Formula; Symmetry; Case; Method; Remark; Result
LiSr2InGe2; Pnma; -; DFT-r2SCAN; -; bulk modulus B 42 GPa
amorphous SiO2–Na2O–BaO (73 mol% SiO2, 12.4 mol% Na2O, 14.6 mol% BaO); -; -; r2SCAN+rVV10; "a learned potential made the glass; this method failed its lab check; its conductivities tend to be low"; kAF (T = 600 K) 0.763 W m⁻¹ K⁻¹
GaFe2LaCa2O8; No. 6; -; r2SCAN+U; -; "effective mass of holes in the a direction 0.60 m₀; hole effective mass along c 18 m₀"
ZnY2O4; No. 12; -; DFT-r2SCAN; -; "Y RMS displacement per axis at 298 K 0.067 Å; Zn RMS displacement per axis at 298 K 0.115 Å; O RMS displacement per axis at 298 K 0.080 Å"
Al6IrLa; No. 123; La-site Ba, 1 out of 4; DFT-PBEsol; -; substitution energy 0.9 eV
wurtzite GaN; P63mc; Cr on Ga's site, in the growth that favours it most; r2SCAN with HSE06 band edges; -; ΔHf (EF = E_VBM + Eg/2) 0.95 eV
Cu2Pd6Mg; No. 164; -; DFT-r2SCAN; -; "Fermi-level DOS projected onto Pd 4d orbitals (per eV per Pd atom) 0.94; Fermi-level DOS projected onto Cu 3d orbitals (per eV per Cu atom) 0.38"
Ru4Nb3Ti; No. 123; -; DFT-r2SCAN; -; "EFG tensor eigenvalue Vzz for Ti -0.29 ×10²¹ V/m²; (Vxx − Vyy)/Vzz at the Ti site 0.00; unsigned quadrupole coupling constant (QCC) of Ti 1.73 MHz; highest pure quadrupole resonance frequency of titanium 0.371 MHz"
GaCo2Y3; No. 123; under biaxial strain of -0.75% in the (001) plane; LDA (VWN); -; calculated bandgap 0.0 eV
Ge2OF5; No. 12; holes; HSE06 with spin–orbit coupling; -; "thermoelectric power at room temperature and a carrier density of 1e+18 cm⁻³ 715 μV K⁻¹; thermoelectric power at room temperature and a carrier density of 1e+19 cm⁻³ 517 μV K⁻¹; thermoelectric power at room temperature and a carrier density of 1e+20 cm⁻³ 320 μV K⁻¹; thermoelectric power at room temperature and a carrier density of 1e+21 cm⁻³ 129 μV K⁻¹"
Y3InO6; Cmc21; -; DFT-r2SCAN; -; "largest linear electro-optic coefficient 5.05 pm/V; (n³r)_max 41.7 pm/V; largest electro-optic n³r normalised to the permittivity along the field 2.33 pm/V"
Ga2Cu9Ge; No. 123; -; DFT-r2SCAN; -; "unscreened Drude plasma energy 7.86 eV; unscreened plasma energy (minimum over polarisation directions) 7.55 eV; lowest plasmon energy 16.62 eV; −Re(ε)/Im(ε) at a wavelength of 633 nm 1.7; opaque-surface solar absorptance α_sol 21 %; VLT (10 nm film) 36 %"